First-principles data

Task: estimate the r2SCAN with HSE06 band edges result for substitutional copper on the titanium site (Cu_Ti) in tetragonal barium metatitanate (under the most favorable growth conditions for the defect) (remark: further charges may be stable; By its imaginary polar vibration the perfect crystal would distort at 0 K, and these numbers are for the undistorted form).
Answer: energy of formation for net charge -1 with the electron chemical potential at the VBM 2.32 eV, energy of formation for net charge -2 with the electron chemical potential at the VBM 3.50 eV and energy of formation for net charge -3 with the electron chemical potential at the VBM 6.09 eV

Q: What does HSE06 with spin–orbit coupling give for Cd0.6875Mg0.3125Se/CdS0.5625Se0.0625Te0.375 on Zn0.9375Mg0.0625Te(001)?
A: The electron barrier from Cd₀.₆₈₇₅Mg₀.₃₁₂₅Se into CdS₀.₅₆₂₅Se₀.₀₆₂₅Te₀.₃₇₅ is -0.137 eV, the hole barrier from Cd₀.₆₈₇₅Mg₀.₃₁₂₅Se into CdS₀.₅₆₂₅Se₀.₀₆₂₅Te₀.₃₇₅ is -0.491 eV, the calculated energy gap of Cd₀.₆₈₇₅Mg₀.₃₁₂₅Se is 1.920 eV and the calculated energy gap of CdS₀.₅₆₂₅Se₀.₀₆₂₅Te₀.₃₇₅ is 1.292 eV.

Q: What does r2SCAN meta-GGA give for BaAuGa3 [I4mm]?
A: The Fermi-level density of states is 0.40 per eV per atom.

Task: estimate the r2SCAN meta-GGA result for chalcopyrite copper gallium ditelluride.
Answer: static dielectric constant 13.5

Q: What does r2SCAN+rVV10 give for Cl₂SiY₂ [P3̄m1] (at a temperature of 300 K)?
A: The phonon thermal conductivity in the a direction inside one 100 nm grain is 7.7 W/mK, the b-axis κph within one 100 nm crystallite is 7.7 W/mK and the intragranular κ_lat along the c axis (grain size 100 nm) is 0.74 W/mK.

Task: estimate the DFT (PBEsol) result for H₆Rb₂Si [Fm3̄m] (constrained to the Cs₂SiH₆ lattice).
Answer: bulk modulus K 10 GPa

Q: What does r2SCAN+rVV10 give for C₈H₆Br₂O [P2₁2₁2₁]?
A: The average Bader volume of C is 10.2 Å3, the average Bader volume of H is 5.8 Å3, the average Bader volume of O is 17.0 Å3 and the average Bader volume of Br is 35.6 Å3.

Task: estimate the r2SCAN meta-GGA result for BaSrAuSi3 [Fmmm].
Answer: bulk modulus K 65 GPa

Q: What does HSE06 hybrid DFT give for Co on Mg's site in SrLaMgTaO6 [Pc]?
A: The (0/-1) defect level above the top of the valence band is 4.93 eV and the (0/-1) defect level below the bottom of the conduction band is 0.87 eV.

Q: What does RPA@r2SCAN give for AgTa₃ [P4/mmm]?
A: The ΔEf is 0.23 eV per atom.

Task: estimate the PET-OMAD-S (machine-learned potential) result for SiVZr [P4/nmm].
Answer: wavenumber of the lowest-lying optical phonon at the Brillouin zone centre (negative if imaginary) 144.1 cm⁻¹

Q: What does r2SCAN+rVV10 give for C₁₀H₁₀Cl₂HgN₆O₂ [P1̄]?
A: The N 2p electron count per atom (filled states) is 3.6, the normalized first moment of the occupied N 2p projected density of states about the VBM is -4.72 eV, the H 1s electron count per atom (filled states) is 0.6, the normalized first moment of the occupied H 1s projected density of states about the VBM is -6.71 eV, the Cl 3p electron count per atom (filled states) is 5.6 and the normalized first moment of the occupied Cl 3p projected density of states about the VBM is -1.60 eV.